First-principles data

With r2SCAN+rVV10, we obtain for orthorhombic Ta3Bi5 (Cccm, orthorhombic) a unit-cell volume of 3660 Å³ and a number of formula units Z of 16.

With r2SCAN, we obtain for tetragonal CuInSnSe4 (I-4, tetragonal) a unit cell volume (Z = 2) of 379.0 Å³.